{"compound": "Fe4Co3Ni", "space_group": "#229", "method": "PBEsol", "volume of the unit cell [Å³]": 175.7, "number of formula units Z": 2}
{"compound": "Au3Cd", "space_group": "#221", "method": "r²SCAN+rVV10+SOC", "cell volume (Z = 1) [Å³]": 70.26}
{"compound": "Ti2TaN3", "space_group": "Immm", "method": "PET-OMat-S (machine-learned potential)", "volume of the conventional unit cell [Å³]": 120.6, "number of atoms in the cell": 12, "volume per atom [Å³]": 10.05}
{"compound": "Sr2ZnGeS5", "space_group": "#14", "method": "r2SCAN", "unit cell volume (Z = 4) [Å³]": 900.4}
{"compound": "Ge2Sn3SiN8", "space_group": "#5", "method": "SevenNet-l3i5 (machine-learned potential)", "unit cell volume [Å³]": 370.9, "number of formula units Z": 2, "volume per atom [Å³]": 13.25}
{"compound": "LiZn3SbSe2", "space_group": "#44", "method": "HSE06", "volume of the unit cell [Å³]": 317.1, "number of atoms in the cell": 14, "volume per atom [Å³]": 22.65}
{"compound": "UAs", "space_group": "#225", "method": "HISS", "remark": "doubtful", "volume of the unit cell (Z = 4) [Å³]": 220.7}
{"compound": "K5U2Cl12", "space_group": "C2/m", "method": "r²SCAN+U", "volume of the unit cell [Å³]": 1089, "number of formula units Z": 2}
{"compound": "ScAlO3", "space_group": "C2/m", "method": "MACE-MPA-0 (machine-learned potential)", "unit cell volume [Å³]": 212.4, "number of atoms in the cell": 20}
{"compound": "KAlSiTe4", "space_group": "#125", "method": "r²SCAN+rVV10", "cell volume V [Å³]": 489.7, "number of atoms in the cell": 14}
{"compound": "RuPtAl2", "space_group": "#123", "method": "SevenNet-l3i5 (machine-learned potential)", "unit cell volume (4 atoms) [Å³]": 55.72, "volume per atom [Å³]": 13.93}
{"compound": "C49 TiSi2", "space_group": "Cmcm", "method": "OFR2", "unit-cell volume (Z = 4) [Å³]": 169.2}
{"compound": "VMnCoPt", "space_group": "Pmmm", "method": "PBEsol", "remark": "doubtful", "cell volume V (4 atoms) [Å³]": 48.49}
{"compound": "Sc4HfN5", "space_group": "#87", "method": "r2SCAN", "unit-cell volume [Å³]": 227.4, "number of atoms in the cell": 20, "volume per atom [Å³]": 11.37}
{"compound": "Co3Ag3Sb2", "space_group": "#99", "method": "PET-OMat-S (machine-learned potential)", "unit-cell volume [Å³]": 133.9, "number of atoms in the cell": 8}
{"compound": "LaAu2Zn", "space_group": "#63", "method": "r2SCAN", "volume of the unit cell (16 atoms) [Å³]": 354.4}
{"compound": "Al6As2PSb3", "space_group": "#8", "method": "PBEsol", "conventional cell volume (Z = 2) [Å³]": 613.3, "volume per atom [Å³]": 25.55}
{"compound": "AlBNAs", "space_group": "#187", "method": "vdW-DF-cx", "unit cell volume [Å³]": 64.63, "number of formula units Z": 1}
{"compound": "Bi2SiN2O2", "space_group": "#164", "method": "MACE-MPA-0 (machine-learned potential)", "cell volume [Å³]": 121.0, "number of atoms in the cell": 7}
{"compound": "MgPd4Au", "space_group": "#65", "method": "r2SCAN", "volume of the unit cell [Å³]": 185.6, "number of atoms in the cell": 12, "volume per atom [Å³]": 15.47}
{"compound": "NbW5V2", "space_group": "#139", "method": "PET-OMAD-S (machine-learned potential)", "volume of the unit cell (16 atoms) [Å³]": 243.7}
{"compound": "InSn7", "space_group": "I-42m", "method": "GFN1-xTB (tight binding)", "volume of the conventional unit cell [Å³]": 329.4, "number of formula units Z": 2}
{"compound": "Na3YI6", "space_group": "#146", "method": "r²SCAN+rVV10", "unit-cell volume (hexagonal axes, 30 atoms) [Å³]": 1132}
{"compound": "La12Fe5C15", "space_group": "#189", "method": "r2SCAN", "conventional cell volume (Z = 1) [Å³]": 561.9}
{"compound": "Sb2Te3", "space_group": "#166", "method": "PBE+D4", "conventional cell volume (hexagonal axes) [Å³]": 471.4, "number of atoms in the cell": 15}
{"compound": "Ta2W5Ru", "space_group": "#69", "method": "PBE", "unit cell volume (Z = 4) [Å³]": 521.3}
{"compound": "ScMn2Fe4Ga6", "space_group": "Immm", "method": "r2SCAN", "conventional cell volume [Å³]": 365.6, "number of formula units Z": 2}
{"compound": "MoB2P4", "space_group": "#156", "method": "r2SCAN", "volume of the unit cell (Z = 1) [Å³]": 95.06}
{"compound": "KGdTe2", "space_group": "#166", "method": "HSE06", "cell volume V (hexagonal axes) [Å³]": 437.1, "number of formula units Z": 3}
{"compound": "NbVW2", "space_group": "#216", "method": "r2SCAN", "unit-cell volume (Z = 4) [Å³]": 251.0, "volume per atom [Å³]": 15.69}
{"compound": "ZrSiGe2", "space_group": "P3m1", "method": "PET-MAD-S 1.6 (machine-learned potential)", "unit cell volume [Å³]": 101.2, "number of atoms in the cell": 4, "volume per atom [Å³]": 25.29}
{"compound": "1T-NbS2", "space_group": "#164", "method": "r²SCAN+D3(BJ)", "volume of the unit cell (3 atoms) [Å³]": 57.51, "volume per atom [Å³]": 19.17}